{"formula": "Ag4F6Zn", "sg": "P4/mnc", "xc": "DFT (r2SCAN)", "electron density-of-states effective mass [mₑ]": 0.46, "electron effective density of states (Nc) at room temperature [cm^-3]": 7.8e+18, "energy of the next conduction band above the lowest one [eV]": 3.08, "effective mass of a hole (m*h) [mₑ]": 6.2, "hole DOS effective mass [mₑ]": 8.3, "effective valence band density of states (300 K) [cm^-3]": 6e+20}
{"formula": "amorphous Si67Y26Ti7 oxide", "xc": "DFT (r2SCAN)", "remark": "a learned potential made the glass", "form. energy [eV/atom]": -3.138}